Simulation summary

According to r2SCANh, AgCs2F6 (space group I4/mmm, tetragonal) has a unit cell volume of 370.3 Å³ and a number of formula units Z of 2.

According to PET-OMAD-S (machine-learned potential), MoTi (space group I4/mmm, tetragonal) has a unit cell volume (Z = 8) of 247.9 Å³.

At the PBEsol level, Ge5Se7 (space group C2/m, monoclinic) shows a unit cell volume of 527.3 Å³ and a number of formula units Z of 2.

According to r2SCAN+rVV10, Sn4Bi2Se7 (space group C2/m, monoclinic) has a unit cell volume of 739.7 Å³, a number of atoms in the cell of 26 and a volume per atom of 28.45 Å³.

According to r2SCAN, ZnLaCsTe3 (space group Cmcm, orthorhombic) has a unit cell volume (Z = 4) of 953.3 Å³.

At the r2SCAN level, cuprite (Cu2O) shows a unit cell volume (Z = 2) of 76.56 Å³.

According to PET-OMat-S (machine-learned potential), TlInGeCl3I3 (space group R3m) has a unit cell volume (hexagonal axes, Z = 3) of 1013 Å³.

At the r2SCAN+U level, Cr2O3H3Cl3 (space group Cm, monoclinic) shows a unit cell volume of 311.1 Å³ and a number of atoms in the cell of 22.